- tetragonal Al$_{3}$PAs$_{2}$ [I$\bar{4}$m2, #119]: LDA frequency of the lowest Γ-point optical mode (negative values denote imaginary frequencies) 90.73 cm⁻¹
- white tin (Sn), under 4.5 GPa: PBE+D3(BJ) frequency of the lowest Γ-point optical mode (negative values denote imaginary frequencies) 46.20 cm⁻¹
- trigonal TaNb$_{2}$C$_{3}$ [P$\bar{3}$m1, #164]: r2SCAN frequency of the lowest Γ-point optical mode (negative values denote imaginary frequencies) 114.6 cm⁻¹
- trigonal TaVN [P3m1, #156]: PBEsol frequency of the lowest Γ-point optical mode (negative values denote imaginary frequencies) 169.6 cm⁻¹, phonon-limited in-plane resistivity ρ$_{ab}$ at room temperature 15.64 uOhm cm, phonon-limited electrical resistivity ρ$_{c}$ at room temperature 12.87 uOhm cm, EPC constant λ 0.363, electronic mean free path at room temperature 7.256 nm
- rhombohedral KLaS$_{2}$ [R$\bar{3}$m, #166], (0001) in-plane biaxial strain of +3%: PBEsol frequency of the lowest Γ-point optical mode (negative values denote imaginary frequencies) 91.87 cm⁻¹, Tr(κ$_{L}$)/3 at room temperature 2.738 W/mK, phonon thermal conductivity perpendicular to the c-axis at room temperature 3.371 W/mK, lattice thermal conductivity in the c direction at room temperature 1.473 W/mK, average κ$_{L}$ at room temperature (isotopically pure) 2.748 W/mK
- tetragonal CsZnPS$_{4}$ [I$\bar{4}$, #82]: PBEsol frequency of the lowest Γ-point optical mode (negative values denote imaginary frequencies) 12.99 cm⁻¹
- orthorhombic ordered Ba$_{0.5}$Sr$_{0.5}$ZrO$_{3}$ [Amm2, #38]: SevenNet-l3i5 (machine-learned potential) frequency of the lowest Γ-point optical mode (negative values denote imaginary frequencies) -35.73 cm⁻¹
- AlBPSb [P3m1]: r2SCAN frequency of the lowest Γ-point optical mode (negative values denote imaginary frequencies) 93.96 cm⁻¹
- tetragonal Li$_{2}$BiF$_{5}$ [I4/m, #87]: SevenNet-l3i5+D3(BJ) (machine-learned potential) frequency of the lowest Γ-point optical mode (negative values denote imaginary frequencies) -64.02 cm⁻¹
- trigonal ordered Ga$_{0.5}$In$_{0.5}$Sb [P3m1, #156]: LDA frequency of the lowest Γ-point optical mode (negative values denote imaginary frequencies) 32.26 cm⁻¹
- rhombohedral CdCl$_{2}$ [R$\bar{3}$m, #166], +1.6% [11$\bar{2}$0] uniaxial strain: PET-MAD-S 1.6+D3(BJ) (machine-learned potential) frequency of the lowest Γ-point optical mode (negative values denote imaginary frequencies) 131.0 cm⁻¹, Tr(κ$_{L}$)/3 at room temperature 2.458 W/mK, phonon thermal conductivity perpendicular to the c-axis at room temperature 3.167 W/mK, lattice thermal conductivity in the c direction at room temperature 1.039 W/mK, average κ$_{L}$ at room temperature (isotopically pure) 2.477 W/mK
- alpha-MoB$_{2}$: PBEsol frequency of the lowest Γ-point optical mode (negative values denote imaginary frequencies) 296.3 cm⁻¹
- tetragonal ordered Sc$_{0.5}$In$_{0.5}$N [P4/nmm, #129]: PBEsol frequency of the lowest Γ-point optical mode (negative values denote imaginary frequencies) 114.9 cm⁻¹
- purple gold (AuAl$_{2}$), (110) in-plane biaxial strain of +0.8%: PET-OMat-S (machine-learned potential) frequency of the lowest Γ-point optical mode (negative values denote imaginary frequencies) 200.9 cm⁻¹
- GeSi3 [P2/m], -0.8% biaxial strain in the (100) plane: GFN1-xTB (tight binding) frequency of the lowest Γ-point optical mode (negative values denote imaginary frequencies) 70.11 cm⁻¹
- rhombohedral ordered GaP$_{0.5}$As$_{0.5}$ [R$\bar{3}$m, #166]: PBEsol frequency of the lowest Γ-point optical mode (negative values denote imaginary frequencies) 100.5 cm⁻¹
- B2PSb [R3m]: PBEsol frequency of the lowest Γ-point optical mode (negative values denote imaginary frequencies) 146.9 cm⁻¹
- trigonal ordered Sc$_{0.5}$Al$_{0.5}$N [P3m1, #156]: PBEsol frequency of the lowest Γ-point optical mode (negative values denote imaginary frequencies) 207.2 cm⁻¹, Tr(κ$_{L}$)/3 at room temperature 68.30 W/mK, phonon thermal conductivity perpendicular to the c-axis at room temperature 73.85 W/mK, lattice thermal conductivity in the c direction at room temperature 57.19 W/mK, average κ$_{L}$ at room temperature (isotopically pure) 68.33 W/mK
- gamma-TiAl, (001) in-plane biaxial strain of -1.5%: PBEsol frequency of the lowest Γ-point optical mode (negative values denote imaginary frequencies) 267.7 cm⁻¹
- W2Ag [P-3m1]: EAM (force field) frequency of the lowest Γ-point optical mode (negative values denote imaginary frequencies) 89.28 cm⁻¹
- cubic RuPtAgGa [F$\bar{4}$3m, #216]: PBEsol frequency of the lowest Γ-point optical mode (negative values denote imaginary frequencies) 128.5 cm⁻¹, EPC constant λ 0.402, electronic mean free path at room temperature 4.534 nm
- rhombohedral HfNbC$_{2}$ [R$\bar{3}$m, #166]: SevenNet-0 (machine-learned potential) frequency of the lowest Γ-point optical mode (negative values denote imaginary frequencies) 118.0 cm⁻¹
- cubic LaN$_{2}$ [Fm$\bar{3}$m, #225]: LDA frequency of the lowest Γ-point optical mode (negative values denote imaginary frequencies) 235.2 cm⁻¹
- SrGaSnH [P3m1], +0.8% biaxial strain in the (0001) plane: MACE-MPA-0 (machine-learned potential) frequency of the lowest Γ-point optical mode (negative values denote imaginary frequencies) 97.30 cm⁻¹
- cubic Rb$_{3}$Sb [Fm$\bar{3}$m, #225], fixed K$_{3}$Sb cell: PBEsol frequency of the lowest Γ-point optical mode (negative values denote imaginary frequencies) 59.62 cm⁻¹, extraordinary minus ordinary refractive index 0.000
- RuMo [R-3m], on the lattice of RuRh: MACE-MPA-0 (machine-learned potential) frequency of the lowest Γ-point optical mode (negative values denote imaginary frequencies) 83.41 cm⁻¹
- IrCo2Ni [P4/mmm], at 16 GPa: PBE frequency of the lowest Γ-point optical mode (negative values denote imaginary frequencies) 136.2 cm⁻¹
- tetragonal B$_{3}$N$_{2}$As [I$\bar{4}$m2, #119], -3% [100] uniaxial strain: PBEsol frequency of the lowest Γ-point optical mode (negative values denote imaginary frequencies) 252.1 cm⁻¹
- trigonal BeCdSSe [P3m1, #156], (0001) in-plane biaxial strain of -3.6%: PBEsol frequency of the lowest Γ-point optical mode (negative values denote imaginary frequencies) 66.47 cm⁻¹
- tetragonal Ti$_{2}$VCN$_{2}$ [I4mm, #107]: PET-OMAD-S (machine-learned potential) frequency of the lowest Γ-point optical mode (negative values denote imaginary frequencies) 192.7 cm⁻¹
- cubic CdSe [F$\bar{4}$3m, #216], +1.5% biaxial strain in (111), no Poisson relaxation: PBEsol frequency of the lowest Γ-point optical mode (negative values denote imaginary frequencies) 158.8 cm⁻¹
- TaSbO5 [Pm]: MACE-MPA-0 (machine-learned potential) (remark: doubtful) frequency of the lowest Γ-point optical mode (negative values denote imaginary frequencies) 26.72 cm⁻¹